DFT results

DFT (r2SCAN) gives Mg5SSe4 (I4/mmm) a low-frequency dielectric constant of 18.1.
DFT (r2SCAN) predicts that BiCuSnS4 (Imma) (at 300 K) has a median MFP of heat-carrying phonons of 45 nm, a median group velocity of heat-carrying phonons of 1.9 km/s and a κ-weighted median phonon relaxation time of 21 ps.
DFT (r2SCAN) predicts that LaAgOSe (P4/nmm) has an electron band mass of 0.29 m₀.
r2SCAN+SOC gives electrons as charge carriers in YSc(AsO4)2 (I-4m2, tetragonal) a S at carrier concentration 1e+18 cm⁻³ and T = 600 K of -570 uV/K, a S at carrier concentration 1e+19 cm⁻³ and T = 600 K of -376 uV/K, a S at carrier concentration 1e+20 cm⁻³ and T = 600 K of -207 uV/K and a S at carrier concentration 1e+21 cm⁻³ and T = 600 K of -87 uV/K.
r2SCAN with HSE06 band edges predicts that LaPd5/Cd2SeTe(110) (remark: this method failed its lab check) has a barrier height ΦBn of -0.28 eV and a barrier height ΦBp of 1.38 eV.
r2SCAN+rVV10 predicts that a free-standing 2D crystal of calcium mercury iodide (Ca2HgI4) (R-3m, rhombohedral) (1-layer slab) has a cleaving energy of 0.18 J/m^2.
DFT (r2SCAN) gives Ti2FeCo3 intermetallic (P-3m1, trigonal) a real dielectric function ε1(633 nm) of 12 and an Im(ε) at 633 nm of 27.
DFT (r2SCAN) gives CaY4Si3O13 (P6_3, hexagonal) an energy above the convex hull of 0.0 meV/atom, an atomisation energy per atom of 6.89 eV per atom and a calculated density of 4.45 g/cm³.
DFT (r2SCAN) gives Ta2Be intermetallic (I4/mcm, tetragonal) a real dielectric function ε1(633 nm) of -2.0 and an Im(ε) at 633 nm of 21.
r2SCAN+rVV10 with HSE06 band edges predicts that a gallium-for-germanium substitution in GST124 (GeSb2Te4) (R3m, rhombohedral) (in the growth environment that most promotes this defect) has a formation energy at the VBM for charge state 0 of 0.52 eV and a formation energy at the VBM for charge state -1 of 0.52 eV.
DFT (r2SCAN) predicts that lead tin telluride (PbSnTe2) (R3m, rhombohedral) (uniaxial strain ε = -1.2% along [1-100]) has a strain energy of 0.587 meV/atom and an applied uniaxial stress (σ > 0 for tension) of -0.440 GPa.
r2SCAN+rVV10 predicts that Ag2BeSiSe2S2 (P1, triclinic) has a formation energy per atom of -0.56 eV per atom.
r2SCAN+U gives zirconium molybdenum oxide (ZrMoO4) (C2/m, monoclinic) (temperature: 300 K) a κph ∥ a of 16 W m-1 K-1, a phonon thermal conductivity along b of 17 W m-1 K-1 and a lattice thermal conductivity κl in the c direction of 28 W m-1 K-1.
r2SCAN+rVV10 shifted to the HSE06 gap gives As2Se2S (R3m, rhombohedral) a refractive index in the long-wavelength limit of 5.08, an ε∞ of 25.8, a RI at 589 nm of 6.63, a long-wavelength birefringence of 0.595, an optical birefringence at 589 nm of 1.008 and a direct absorption onset at α = 1 μm⁻¹ of 1.13 eV. Measurements on As2Se2S (amorphous) find a refractive index of 2.7 (at 1550 nm).
HSE06+SOC gives electrons as charge carriers in ammonium beryllium phosphate (NH4BePO4) (Pna2_1, orthorhombic) a peak thermoelectric power factor per relaxation time at 600 K of 8.4 ×10¹⁰ W/(m K² s) and a peak thermoelectric power factor per relaxation time at 900 K of 16 ×10¹⁰ W/(m K² s).
r2SCAN+rVV10 gives indium zirconium sulfide (InZrS2) (R-3m, rhombohedral) a nearest-neighbour bond length d(Zr–S) of 2.56 Å and a nearest-neighbour bond length d(In–S) of 2.89 Å.
DFT-PBEsol gives ScAsO4 (Cmmm) a polycrystalline transverse sound velocity of 4.673 km/s and a ΘD (elastic) of 703.3 K.
DFT (r2SCAN) gives Ag2SeS (Cm) an interband imaginary permittivity ε″ at 3 eV of 1.9 and an interband imaginary permittivity ε″ at 5 eV of 5.1.
hybrid DFT (HSE06) gives a configurationally random alloy of HgTe0.5Se0.5 (P3_221, trigonal) a calculated Eg^SOC of 1.11 eV, a calculated Eg^dir of 1.29 eV and a calculated band gap bowing parameter of 0.23 eV.
hybrid DFT (HSE06) predicts that a (10-10)-oriented surface of osmium boride (Os2B3) (P6_3/mmc, hexagonal) (film 5.1 angstroms in thickness) has an E_vac − EF of 5.17 eV.
hybrid DFT (HSE06) predicts that PdTeSe (P21/m) has a calculated band gap of 0.00 eV.
DFT (r2SCAN) gives SrMgCu2Zn intermetallic (Imm2, orthorhombic) a real dielectric function ε1(633 nm) of -15 and an Im(ε) at 633 nm of 11.
DFT (r2SCAN) predicts that samarium beryllium chromium sulfide (Sm3BeCrS7) (P6_3, hexagonal) has an electron band mass of 3.40 m₀.
r2SCAN+rVV10 gives melt-quenched amorphous Zr0.58Al0.42O1.79 (remark: a learned potential made the glass) a Cahill–Pohl κ_min at 300 K of 1.2 W m-1 K-1, a Cahill-Pohl minimum thermal conductivity at high temperature of 1.4 W m-1 K-1, a vL of 6.43 km/s and a transverse elastic wave velocity of 3.47 km/s.
DFT (r2SCAN) gives Mg6PdSn2 intermetallic (P-62m, hexagonal) a V/N of 21.3 Å³/atom.
DFT (r2SCAN) gives CuPSe2 (Pnma, orthorhombic) a plasma frequency of 1.45 eV, a root-mean-square Fermi velocity of 2.26 ×10⁵ m/s, a ρ·λ of 59.1 ×10⁻¹⁶ Ω m², a min. plasma freq. of 1.10 eV, a maximum Drude plasma frequency of 1.81 eV and a product of resistivity and electron mean free path along the most favourable axis of 45.1 ×10⁻¹⁶ Ω m².
DFT (r2SCAN) predicts that the neutral nickel vacancy in LaMgNi4 intermetallic (F-43m, cubic) (under nickel-rich conditions) has an unrelaxed defect formation energy of 1.56 eV and a variation of the total magnetic moment of 0.1 μ_B.
r2SCAN+rVV10 gives HgPSe2S (P-1, triclinic) an electron effective mass mn* (density of states) of 0.50 m₀, a NC (300 K) of 8.9e+18 per cm³, a ΔE to next CB of 0.77 eV, a mh of 0.81 m₀, a mh* (DOS) of 0.89 m₀ and an effective density of states in the valence band at 300 K of 2.1e+19 per cm³.
DFT (r2SCAN) gives aluminum rhodium fluoride (AlRhF6) (R-3, rhombohedral) (temperature: 600 K) a 100 × F_cubic/F_harmonic at classical thermal displacements of 22, a Γ_4ph as a percentage of Γ_total for heat-carrying phonons of 10 and an off-diagonal contribution to lattice thermal conductivity in percent of 6.
DFT (r2SCAN) gives gadolinium silver silicide (GdAgSi) (P-62m, hexagonal) a 11 component of the elastic stiffness tensor in Voigt notation of 148 GPa, a 12 component of the elastic stiffness tensor in Voigt notation of 51.2 GPa, a 13 component of the elastic stiffness tensor in Voigt notation of 64.2 GPa, a 33 component of the elastic stiffness tensor in Voigt notation of 162 GPa and a 44 component of the elastic stiffness tensor in Voigt notation of 68.6 GPa.
DFT (r2SCAN) predicts that Ca3Cd2 intermetallic (P-3m1, trigonal) (lattice parameters set to Ca3Ag2 values) has a DOS near EF (about ±0.2 eV) of 0.673 states/eV per atom, a direction-averaged Drude plasma frequency of 2.247 eV, a Drude ħω_p (ab-plane component) of 1.985 eV, a Drude ħω_p (c-axis component) of 2.696 eV, a direction-averaged resistivity scaling figure of merit (ρ0λ) of 41.49 10⁻¹⁶ Ω m² and a (ρλ)_ab of 51.12 10⁻¹⁶ Ω m².
r2SCAN with HSE06 band edges predicts that the arsenic vacancy in MgZn2(AsO4)2 (P2_1/c, monoclinic) has a photoluminescence linewidth at 300 K for recombination of a valence-band hole with the defect in charge state -1 of 0.63 eV.